crystal; symmetry; method; layer net moment [μB per formula unit]; layer thickness between outermost nuclei [Å]; layer spacing in the crystal [Å]; shortest contact between layers [Å]
C7H6N4NiS2; P21/c; r2SCAN+rVV10; 0.00; 6.61; 6.66; 2.75